Calculated properties

DFT (PBEsol) predicts that the (11-20) surface of NaYTl2Cl6 in R-3 (11.3 Å film) has a surface electron affinity (EA) of 3.18 eV.
hybrid DFT (HSE06) gives the (101) surface of chalcopyrite silver aluminium telluride (outermost layer Te, subsurface Al, from the bulk band edges) a surface electron affinity (EA) of 3.58 eV.
hybrid DFT (HSE06) predicts that the (110) surface of Ga2Ag2TeSe3 in C2 (outermost layer Se, subsurface Ga, from the bulk band edges) has a surface electron affinity (EA) of 4.63 eV.
hybrid DFT (HSE06) gives the (111) surface of dibismuth tricarbonate in I213 (outermost layer 3 O, subsurface 3 O and 3 O, from the bulk band edges) a surface electron affinity (EA) of 2.96 eV.
hybrid DFT (HSE06) gives the (100) surface of RbAu in Pm-3m (ending in half a plane of Rb over Au, from the bulk band edges) (remark: The ionisation energy lies outside the usual range, so it may be wrong) a surface electron affinity (EA) of 1.09 eV.
hybrid DFT (HSE06) gives the (110) surface of MgCdSn2As4 (magnesium cadmium tin arsenide) in I-4 (outermost layer CdSnAs2, subsurface MgSnAs2, from the bulk band edges) a surface electron affinity (EA) of 4.58 eV.
r2SCAN+U+rVV10 gives the (10-11) surface of CdI2-type cobalt dibromide (outermost layer Br, subsurface Co, from the bulk band edges) a surface electron affinity (EA) of 4.81 eV.
hybrid DFT (HSE06) gives the (10-12) surface of Na3La9O27B8 in P-62m (outermost layer O (out of O2B), subsurface half a layer of O, LaO, OB (out of O2B) and NaLaO4B2, from the bulk band edges) a surface electron affinity (EA) of 0.65 eV.
When GaSe (phase not stated) is measured, the surface electron affinity is 3.35 eV. r2SCAN+rVV10 predicts that the (0001) surface of ε-gallium(II) selenide (outermost layer Se, subsurface Ga, from the bulk band edges) has a surface electron affinity (EA) of 3.85 eV.
DFT (r2SCAN) gives an ultrathin sheet of digallium tritelluride (same cell size and shape as Sb2Te3) an electron affinity (EA) of 4.84 eV.
DFT (PBEsol) predicts that the (010) surface of CsRbPb2Bi2 intermetallic in Imm2 (10.5-Å-thick slab) has a surface electron affinity (EA) of 3.38 eV.
r2SCAN+rVV10 gives the (10-1) surface of Gd3CI3 in P21/m (outermost layer 2 I, subsurface Gd, from the bulk band edges) a surface electron affinity (EA) of 3.43 eV.
DFT (r2SCAN) gives the (001) surface of BiTaO4 in P-1 (ending in O over Bi, O, O, Ta and O, from the bulk band edges) a surface electron affinity (EA) of 2.89 eV.
hybrid DFT (HSE06) predicts that the (011) surface of K2CdSbS4H in P-1 (outermost layer K, subsurface SH and S, from the bulk band edges) has a surface electron affinity (EA) of 1.22 eV.
HSE06+D3(BJ) gives a neutral antimony-site vacancy in a sheet of SbTeCl (36-atom supercell) (remark: doubtful) an electron affinity (EA) of 5.06 eV.
DFT (r2SCAN) predicts that the (001) surface of In3GaN4 (indium gallium nitride) in Cm (outermost layer half a layer of In, subsurface In and N, from the bulk band edges) has a surface electron affinity (EA) of 4.36 eV.